First-principles data

HfS4Sn (space group #164) by r2SCAN+D3(BJ) (remark: without LO-TO splitting) => highest Γ-point phonon frequency 361 cm-1
In2STe2 (space group #109), negative charge carriers (e⁻) by HSE06+SOC => Seebeck coefficient S at T = 300 K and doping concentration 1e+18 cm⁻³ -349 uV/K, Seebeck coefficient S at T = 300 K and doping concentration 1e+19 cm⁻³ -188 uV/K, Seebeck coefficient S at T = 300 K and doping concentration 1e+20 cm⁻³ -132 uV/K, Seebeck coefficient S at T = 300 K and doping concentration 1e+21 cm⁻³ -51 uV/K
Bi4Cu2LaO12Sr3 (space group #1) by r2SCAN+rVV10 => bulk modulus K 62 GPa
Ir2Pt4W (space group #12) by r2SCAN meta-GGA => volume-specific absorption cross-section σ_abs/V of a small sphere in H₂O (400–700 nm) 8.1 μm²/μm³, volume-specific absorption cross-section σ_abs/V of a small sphere in H₂O (700–1350 nm) 2.7 μm²/μm³